compound & space group & system & method & result \\
\hline
Hf3NbC4 & P4/mmm & - & hybrid DFT (HSE06) & density of states within about 0.2 eV of the Fermi energy 0.212 states/eV per atom \\
TaRhCo2 & P4/mmm & -3% biaxial strain in the (100) plane, other dimensions held & DFT (r2SCAN) & density of states within about 0.2 eV of the Fermi energy 0.634 states/eV per atom; average Fermi velocity 3.682 10⁵ m/s; elastic strain energy 48.27 meV per atom; average in-plane normal stress (+ tensile, − compressive) -21.54 GPa \\